Simulation summary

TlS (P63/mmc); r2SCAN+rVV10; total magnetic moment: 0.00 μB per formula unit
ZrFe3CoP2 (Pmn21); DFT-r2SCAN; total magnetic moment: 8.35 μB per formula unit
MgAs4 (P41212); DFT-r2SCAN; total magnetic moment: 0.00 μB per formula unit
Ta4CN3 (P63/mmc); DFT-r2SCAN; total magnetic moment: 0.00 μB per formula unit
Tl2VSiO5 (P4/nmm); PBE+U (remark: another spin order may be lower); total magnetic moment: 1.00 μB per formula unit
YScHfSe5 (C2/m); r2SCAN+rVV10; total magnetic moment: 0.00 μB per formula unit
Hg2GeSiP4 (I-4); r2SCAN+rVV10; total magnetic moment: 0.00 μB per formula unit
LiBeN (P21/c); DFT-PBE; total magnetic moment: 0.00 μB per formula unit
CrBiO3 (Pm-3m); WC (remark: not the ground state); total magnetic moment: 2.91 μB per formula unit
Ba3La13Bi12 (R3); r2SCAN+rVV10; total magnetic moment: 8.54 μB per formula unit
Co2RhPd12 (C2/m); DFT-r2SCAN (remark: doubtful: the cells may be in different spin or electronic states, so their differences needn't come from the stated change; another spin order may be lower); total magnetic moment: 9.64 μB per formula unit
Zr4Zn2S (C2/m); DFT-r2SCAN; total magnetic moment: 0.00 μB per formula unit
La2YMnO6 (P21/c); DFT-r2SCAN (remark: the magnetic order is undecided); total magnetic moment: 4.0 μB per formula unit
NaMn2Cr3S8 (R3m); DFT-r2SCAN; total magnetic moment: 7.0 μB per formula unit
MnPtI6 (R-3); r2SCAN+U+rVV10; total magnetic moment: 0.00 μB per formula unit
CaHgC4 (Fmmm); r2SCAN+rVV10; total magnetic moment: 0.00 μB per formula unit
TiNbO4 (I-4m2); PBE+U; total magnetic moment: 0.53 μB per formula unit
LiGaO2 (Pmc21); DFT-r2SCAN; total magnetic moment: 0.00 μB per formula unit
Nb3Sb3Te4 (I-42m); r2SCAN+rVV10; total magnetic moment: 0.00 μB per formula unit
Yb3SiO (Pnma); r2SCAN+rVV10; total magnetic moment: 0.00 μB per formula unit
NbCo2Fe (P4/mmm); DFT-r2SCAN (remark: not the ground state; doubtful: it relaxed to a cell whose proportions differ from the given one's by over 8%); total magnetic moment: 6.47 μB per formula unit
CsKSiF6 (F-43m); DFT-PBE; total magnetic moment: 0.00 μB per formula unit
KAu2P (P4/nmm); r2SCAN+rVV10; total magnetic moment: 0.00 μB per formula unit
TiTa2AsP6O24 (R3); r2SCANh; total magnetic moment: 0.00 μB per formula unit